Simulation summary

## Al5BiP4 [I-4]
r2SCAN+rVV10 results
unit cell volume: 444.8 Å³
number of formula units Z: 2

## Sn3Ge2Si7 [Cm]
DFT-PBEsol results
cell volume V (Z = 2): 564.3 Å³

## KO4I [I41/a]
DFT-PBE results
volume of the conventional unit cell: 446.1 Å³
number of formula units Z: 4

## Co2Mg3 [P4/mbm]
DFT-r2SCAN results
unit cell volume: 167.7 Å³
number of formula units Z: 2

## Ta6C5N [Amm2]
DFT-PBEsol results
unit-cell volume: 284.0 Å³
number of formula units Z: 2

## La3YGe2I4 [Pm]
PET-OMAD-S+D3(BJ) (machine-learned potential) results
cell volume V (Z = 1): 325.6 Å³

## PdNb [P4/mmm]
DFT-r2SCAN results
cell volume V: 32.20 Å³
number of formula units Z: 1
volume per atom: 16.10 Å³

## Sn2InAg [P-6m2]
DFT-r2SCAN results
volume of the conventional unit cell (Z = 2): 208.1 Å³
volume per atom: 26.01 Å³